First-principles data

r²SCAN, harmonic gives hexagonal Sr2C12HF (P-6m2) (element: Sr) a r2SCAN ratio of the top to the bottom of the first phonon gap (1 if gapless) of 1, an E_ZPE (r2SCAN) of 136.5 meV per atom, a vibrational entropy S_vib at 298 K (r2SCAN) of 189 J/(mol K), a strontium phonon band centre ω_av (r2SCAN) of 100 cm^-1, a strontium mean force constant ⟨F⟩ calculated with r2SCAN of 64 N/m and an RMS displacement of Sr along one axis at 0 K (r2SCAN) of 0.0468 Å.
DFT (r2SCAN) predicts that tetragonal NiCuGa4 (I4/mcm) has a formation energy relative to the convex hull of 72 meV per atom, a cohesion energy of 3.48 eV/atom, a DOS at the Fermi level of 0.43 per eV per atom, a band-structure Sommerfeld coefficient γ_band of 6.12 mJ/(mol K²) and a calculated density of 7.62 g/cm3.
a learned potential, harmonic, at constant volume, without any electrons' part, on a structure that the potential relaxed and DFT didn't predicts that cubic ZrRu3B (Pm-3m) has a harmonic heat capacity at 298 K by a learned potential of 104.5 J/(mol K).
PET-MAD, harmonic, at constant volume, on a structure that the potential relaxed and DFT didn't predicts that monoclinic Au2GaSi2 (P21/m) has a harmonic heat capacity at 298 K by a learned potential of 112.5 J/(mol K).